Simulation summary

FeGa3Rh2 in P4/mmm, No. 123 / PBEsol / single-crystal elastic constant C33 327.1 GPa / single-crystal elastic constant C44 102.4 GPa / ν (Hill average) 0.302 / polycrystalline longitudinal elastic wave velocity vl 5.758 km/s / shear sound speed (polycrystalline) 3.066 km/s / Debye temperature from elastic constants 436.4 K
Br6CaInMgNa in R3, No. 146 / MACE-MPA-0 (machine-learned potential) / Hill shear modulus 9.60 GPa / modulus of elasticity (Hill average) 25.11 GPa / single-crystal elastic constant C11 35.67 GPa / single-crystal elastic constant C12 18.03 GPa / single-crystal elastic constant C13 14.76 GPa / single-crystal elastic constant C33 31.00 GPa